First-principles data

We ran PBE+U on CuCrSi2O6 in C222 (remark: another spin order may be lower) and found that its magnetic moment per formula unit is 3.0 μB. When antiperovskite Ni3CdC in Pm-3m is calculated with r²SCAN, the total magnetic moment per formula unit is 0.00 μB. When K2TlVSe4 in I-42m is calculated with r2SCAN+rVV10, the total magnetic moment is 0.00 μB/formula unit. When MgVO3 in Cmcm is calculated with r2SCAN+U+rVV10 (remark: the magnetic order is undecided), the total magnetic moment per formula unit is 0.00 μB.